First-principles data

| formula | symmetry | theory | remark | result |
|---|---|---|---|---|
| Nb3Si (niobium silicide) | I-4, No. 82 | DFT-r2SCAN | - | total magnetization per formula unit 0.00 μB |
| VNbO4 (vanadium niobium oxide) | Imm2, No. 44 | r2SCAN+rVV10 | another spin order may be lower | total magnetic moment 2.00 μB per formula unit |
| intermetallic BaCu3Ga2 | Cmcm, No. 63 | DFT-r2SCAN | - | magnetic moment 0.00 μB/formula unit |
| Cl1 I3 | P-1, No. 2 | r2SCAN+D4 | - | total magnetic moment 0.00 μB per formula unit |
| Cu1 S4 Sb1 Ti1 | C2/m, No. 12 | r2SCAN+rVV10 | - | net magnetic moment 0.00 μB per formula unit |
| intermetallic V3Mo13 | Amm2, No. 38 | DFT-r2SCAN | - | magnetic moment per formula unit 0.00 μB |
| Sr3BiO6 (strontium bismuth oxide) | R-3, No. 148 | DFT-r2SCAN | - | net moment per formula unit 1.0 μB |
| intermetallic CoAu2In2 | P3m1, No. 156 | DFT-r2SCAN | another spin order may be lower | magnetic moment per formula unit 1.48 μB |